Simulation summary

r²SCAN run on Al2Y2Zn (space group Immm) finished: product of resistivity and electron mean free path along the least favourable axis = 36.4 ×10⁻¹⁶ Ω m², degree of spin polarization of the current = 3 %
r²SCAN run on BiOSc2 (space group P4/nmm) finished: product of resistivity and electron mean free path along the least favourable axis = 223 ×10⁻¹⁶ Ω m²
r²SCAN run on Ti3PdZn2 (space group P4mm) finished: product of resistivity and electron mean free path along the least favourable axis = 111 ×10⁻¹⁶ Ω m², degree of spin polarization of the current = -19 %
r²SCAN run on As6Pd4Sr (space group C2/c) finished: product of resistivity and electron mean free path along the least favourable axis = 780 ×10⁻¹⁶ Ω m²
r²SCAN run on Mo3N2 (space group R-3m) finished: product of resistivity and electron mean free path along the least favourable axis = 11.9 ×10⁻¹⁶ Ω m²
r²SCAN+rVV10 run on AuLa2Se (space group Cmcm) finished: product of resistivity and electron mean free path along the least favourable axis = 93.6 ×10⁻¹⁶ Ω m²
r²SCAN+rVV10 run on Ba4BrClSe2 (space group P2/m) finished: product of resistivity and electron mean free path along the least favourable axis = 26.6 ×10⁻¹⁶ Ω m²
r²SCAN run on Hf5MnFe4 (space group P4/mmm) finished: product of resistivity and electron mean free path along the least favourable axis = 59.1 ×10⁻¹⁶ Ω m²
r²SCAN+rVV10 run on BiSe5Y5 (space group C2/m) finished: product of resistivity and electron mean free path along the least favourable axis = 33.5 ×10⁻¹⁶ Ω m²
r²SCAN run on AlGe2In3La3 (space group P-62m) finished: product of resistivity and electron mean free path along the least favourable axis = 50.3 ×10⁻¹⁶ Ω m²
r²SCAN run on VMn3P4 (space group Pm) finished: product of resistivity and electron mean free path along the least favourable axis = 35.8 ×10⁻¹⁶ Ω m²
r²SCAN run on Ag2Cu3Sr (space group P6/mmm) finished: product of resistivity and electron mean free path along the least favourable axis = 16.8 ×10⁻¹⁶ Ω m²